Calculated properties

Crystal; Symmetry; Functional; Calculated smallest valence-to-conduction band separation at the same k-point [eV]
F₃H₃Mg₅Ni₄O₉; P3m1; r2SCAN+U; 2.72
Au₂Cs₂S₄Sn; Fddd; DFT (PBE); 2.03
AsITe; P3m1; hybrid DFT (HSE06); 1.59
Sr(IO3)2; P-3; hybrid DFT (HSE06); 5.69
Ba2YFe3O8; P4/mmm; DFT (r2SCAN); 0.82
Pb(BF4)2; P-4; hybrid DFT (HSE06); 7.18
BH₃Li; Pa3̄; hybrid DFT (HSE06); 7.21
RbSn2Ta3O10; Amm2; DFT (r2SCAN); 3.00